Calculated properties

Within r²SCAN+rVV10, amorphous Si65N35 at 2.564 g/cm³ (remark: a learned potential made the glass) is found to have a vibrational entropy (300 K) of 1.72 k_B per atom and a zero point energy EZP of 87.6 meV atom⁻¹.